{"formula": "HgAl2Te4", "sg": "I-4", "case": "holes", "xc": "r2SCAN with spin–orbit coupling", "maximum power factor divided by relaxation time at 300 K with a Seebeck coefficient magnitude of at least 100 μV/K [×10¹⁰ W/(m K² s)]": 7.0}
{"formula": "Ba3BiN", "sg": "P63/mmc", "xc": "HSE06", "calculated band gap [eV]": 1.4}
{"formula": "orthorhombic GaAl2N3", "sg": "#44", "case": "at 9 gigapascals", "xc": "PBEsol", "remark": "without LO-TO splitting", "highest Γ-point phonon frequency [cm⁻¹]": 759}
{"formula": "Y2AuSn", "sg": "Amm2", "xc": "r2SCAN", "remark": "metallic, and in good metals electrons carry most of the heat", "ratio of bulk to shear moduli (K/G)": 1.85, "longitudinal acoustic velocity [km s⁻¹]": 4.14, "transverse speed of sound [km s⁻¹]": 2.32, "average sound velocity [km s⁻¹]": 2.58, "characteristic Debye temperature Θ [K]": 259, "theoretical minimum κ_L [W m⁻¹ K⁻¹]": 0.56}